Crystal & Space group & Theory & Result \\
\hline
HfFeAl$_{5}$ & P4/mmm & r²SCAN, with independent particles & k (film, λ = 193 nm) 2.61; film RI at 193 nm 1.29 \\
NiAs-type PtSn & P6$_{3}$/mmc & r²SCAN, with independent particles & k (film, λ = 193 nm) 2.07; film RI at 193 nm 1.41; thickness giving an optical density (OD) of 3 at a wavelength of 193 nm 53 nm \\
Na2FeF5 & C2/c & r²SCAN+U with the gap of HSE06, with independent particles & k (film, λ = 193 nm) 0.42; film RI at 193 nm 1.75 \\
Gd2ZrO5 & Cmcm & r²SCAN with the gap of HSE06, with independent particles & k (film, λ = 193 nm) 0.27; film RI at 193 nm 2.72 \\
RbBa$_{4}$Zr$_{4}$N$_{8}$F & I4/mmm & r²SCAN with the gap of HSE06, with independent particles & k (film, λ = 193 nm) 1.20; film RI at 193 nm 2.29 \\
NaI$_{3}$O$_{8}$ & P$\bar{4}$ & r²SCAN with the gap of HSE06, with independent particles & k (film, λ = 193 nm) 1.15; film RI at 193 nm 2.27 \\